Ti2TaMo3 (space group P4mm) was studied in PBEsol+DMFT, where its electronic heat capacity coefficient γ equals 17.874 mJ/(mol K²).
monoclinic TiSiN₂O (space group Cc, no. 9) was studied in PET-OMAD-S (machine-learned potential), where its lowest optical phonon at the zone centre (negative if imaginary) equals 141.9 cm⁻¹, its mean linear thermal expansion coefficient at 300 K equals -1.426 10⁻⁶/K, its mean Grüneisen parameter at 300 K equals -0.221, its heat capacity at constant pressure at 300 K equals 79.80 J/(mol K) and its entropy at 298.15 K equals 70.75 J/(mol K).
Ni14AlAs (space group P4/mmm) was studied in r²SCAN, where its energy above hull equals 50 meV/atom, its cohesive energy equals 4.59 eV/atom, its states at Fermi level equals 1.19 per eV per atom, its unenhanced Sommerfeld coefficient equals 44.8 mJ/(mol K²) and its density equals 8.86 g/cm³.
Within r²SCAN, Ni₃In₇ with 1 of 6 Ni atoms replaced by Au and 3 of 14 In atoms by Bi (remark: it fails the test of stability) is found to have a volume change on forming from the elements of -10.1 %, a heat of formation of -0.0824 eV/atom and an energy above competing phases of 0.10 eV/atom.
rhombohedral Y-Zr-Rh-Zn compound YZr₂Rh₄Zn (space group R3̄m, no. 166) was studied in PBEsol+DMFT, where its electronic heat capacity coefficient γ equals 14.264 mJ/(mol K²).
amorphous Ni45P23Si18Cu14 was studied in r²SCAN (remark: a learned potential made the glass), where its states at Fermi level equals 0.37 per eV per atom and its bare Sommerfeld coefficient equals 1.05 ×10⁻⁴ k_B/K per atom.
Within r²SCAN, orthorhombic Y₂PdSe (yttrium palladium selenide) (space group Cmcm, no. 63) is found to have an energy above hull of 15 meV/atom, a cohesive energy of 5.18 eV/atom, a states at Fermi level of 0.60 per eV per atom, an unenhanced Sommerfeld coefficient of 5.64 mJ/(mol K²) and a density of 6.45 g/cm³.
Within r²SCAN, monoclinic Ba-Rh-Ag compound Ba₈Rh₂Ag (space group C2/m, no. 12) is found to have an energy above hull of 94 meV/atom, a cohesive energy of 2.86 eV/atom, a states at Fermi level of 0.70 per eV per atom, an unenhanced Sommerfeld coefficient of 18.0 mJ/(mol K²) and a density of 4.66 g/cm³.